NaLiAgSb [F-43m] was studied in LDA, where its unit cell volume (Z = 4) equals 299.8 Å³.
Mg3Pd2Cu [Cmmm] was studied in r²SCAN, where its volume of the unit cell equals 187.1 Å³ and its number of formula units Z equals 2.
Within HSEsol, Rb2AuRhBr6 [Fm-3m] is found to have a volume of the unit cell of 1138 Å³ and a number of atoms in the cell of 40.
CsCuSe [Cmcm] was studied in PBEsol, where its unit cell volume equals 423.0 Å³ and its number of atoms in the cell equals 12.